First-principles data

Formula & Space group & System & Theory & Remark & Formation energy E$_{f}$ [eV] \\
\hline
orthorhombic K$_{2}$O$_{3}$Zr & Pnma & neutral oxygen vacancy (V$_{\mathrm{O}}$), O-rich & r²SCAN & - & 6.00 \\
AlO$_{3}$Sc perovskite & Pnma & neutral scandium vacancy (V$_{\mathrm{Sc}}$), Sc-rich & r²SCAN & - & 13.72 \\
TaV5Rh2 & P-4m2 & neutral Rh-on-V antisite (site 1 of 2), 32-atom cell, from the pure elements & GGA-PBEsol & - & -0.17 \\
siegenite (CoNi$_{2}$S$_{4}$) & - & neutral cobalt vacancy (V$_{\mathrm{Co}}$), Co-rich & r²SCAN & - & 1.89 \\
cubic CuRh$_{2}$Zr & Fm$\bar{3}$m & neutral zirconium-on-copper antisite (Zr$_{\mathrm{Cu}}$), 32-atom cell, from the pure elements & PET-MAD-S 1.6 (machine-learned potential) & - & -1.47 \\
cubic GaMo$_{6}$Pt & Pm$\bar{3}$ & neutral gallium vacancy (V$_{\mathrm{Ga}}$), 32-atom cell, from the pure elements & MS-PBEl & doubtful: it includes the strain energy of another functional's geometry & 3.91 \\
tetragonal Ag$_{3}$Al$_{4}$Ba$_{2}$Sn & P$\bar{4}$m2 & neutral silver-on-aluminum antisite (Ag$_{\mathrm{Al}}$) (site 2 of 3), 30-atom cell, from the pure elements & HSE & doubtful: it includes the strain energy of another functional's geometry & 0.17 \\
CuGaCl2I2 & P1 & neutral Cu vacancy, 36-atom cell, from the pure elements & GGA-PBEsol & - & 0.55 \\
cubic Cu$_{7}$Zn$_{16}$Zr$_{6}$ & Fm$\bar{3}$m & neutral zirconium vacancy (V$_{\mathrm{Zr}}$), Zr-rich & r²SCAN & - & 2.69 \\
triclinic Se$_{3}$YZr & P$\bar{1}$ & neutral yttrium vacancy (V$_{\mathrm{Y}}$), 30-atom cell, from the pure elements & r²SCAN & - & 3.22 \\
monoclinic Al$_{5}$As$_{5}$GaSb & Pm & neutral arsenic vacancy (V$_{\mathrm{As}}$) (site 4 of 5), 48-atom cell, from the pure elements & LAK & doubtful: it includes the strain energy of another functional's geometry & 4.49 \\
Sr3YRhO6 & R-3c & neutral Sr vacancy, Sr-rich & r²SCAN & - & 6.96 \\